First-principles data

According to r²SCAN-L, Sc₂GeC (space group R3m, No. 160) has a cell volume V (hexagonal axes, 12 atoms) of 199.7 Å³. At the r²SCAN+D3 level, SrMgF4 (space group P21) shows a volume of the unit cell of 938.9 Å³ and a number of formula units Z of 12. According to r2SCAN meta-GGA, LiHgRhF6 (space group P-31c) has a unit-cell volume of 230.6 Å³ and a number of atoms in the cell of 18. At the DFT (PBE) level, Mg₂Zn₂S₃Te (space group P3m1, No. 156) shows a volume of the conventional unit cell of 191.5 Å³ and a number of formula units Z of 1. According to r2SCAN meta-GGA, K₂Cu₂PdSe₄ (space group C2/m, No. 12) has a conventional cell volume of 406.1 Å³ and a number of atoms in the cell of 18. At the mBEEF level, Ca₄TaNbN₆ (space group C2, No. 5) shows a conventional cell volume of 317.7 Å³ and a number of atoms in the cell of 24. At the r²SCAN+rVV10 level, AuGeSe₃ (space group Pbcn, No. 60) shows a unit cell volume of 1136 Å³ and a number of atoms in the cell of 40. According to r2SCAN meta-GGA, SrMg₆Sn₂ (space group P4/mmm, No. 123) has a unit cell volume of 232.2 Å³ and a number of formula units Z of 1. According to r2SCAN meta-GGA, CsCl-type CaTl (space group Pm3̄m, No. 221) has a unit cell volume (Z = 1) of 57.36 Å³. According to MACE-MPA-0 (machine-learned potential), Ba₃Ga₂GeSi (space group C2/c, No. 15) has a volume of the unit cell of 865.2 Å³ and a number of atoms in the cell of 28. According to CAM-B3LYP, Cd₅SeTe₄ (space group I4̄m2, No. 119) has a cell volume of 681.0 Å³, a number of formula units Z of 2 and a volume per atom of 34.05 Å³. At the r²SCAN+rVV10 level, SrBiO₂Cl (space group Cmcm, No. 63) shows a volume of the unit cell of 391.0 Å³ and a number of formula units Z of 4. According to r²SCAN+rVV10, FrMgBr₃ (space group P6₃/mmc, No. 194) has a cell volume V (10 atoms) of 326.7 Å³. At the DFT (PBEsol) level, Co₂AgCu (space group P1, No. 1) shows a conventional cell volume (4 atoms) of 49.31 Å³. According to SCAN, BaCaAuAs (space group F4̄3m, No. 216) has a unit cell volume (16 atoms) of 447.0 Å³. According to HSE06 hybrid DFT, Zn₃PtSn₈ (space group Pm3̄m, No. 221) has a volume of the conventional unit cell (12 atoms) of 294.3 Å³ and a volume per atom of 24.53 Å³. At the HSE03+SOC level, Ga₂Al₂N₃Sb (space group Cm, No. 8) shows a unit cell volume (16 atoms) of 245.1 Å³ and a volume per atom of 15.32 Å³. According to HISS, Ti6In2O (space group P-3m1) has a unit cell volume of 142.4 Å³ and a number of atoms in the cell of 9. At the r2SCAN meta-GGA level, VTaNbC₃ (space group P3̄m1, No. 164) shows a conventional cell volume of 125.6 Å³ and a number of atoms in the cell of 12. According to r2SCAN meta-GGA, Zr2SnGe2Te (space group Cmcm) has a cell volume V (24 atoms) of 516.0 Å³. At the r²SCAN+D3(BJ) level, KBrF₂ (space group P6₃/mmc, No. 194) shows a volume of the conventional unit cell (8 atoms) of 187.1 Å³. According to r²SCAN+U, Ba₂CoSbO₆ (space group P6̄m2, No. 187) has a unit cell volume of 274.6 Å³ and a number of formula units Z of 2. According to PBE+SOC, rock salt scandium mononitride (space group Fm3̄m, No. 225) has a cell volume (8 atoms) of 91.82 Å³. At the RPBE level, stephanite (Ag₅SbS₄) (remark: it relaxed far from the starting structure) shows a unit cell volume of 1019 Å³ and a number of atoms in the cell of 40.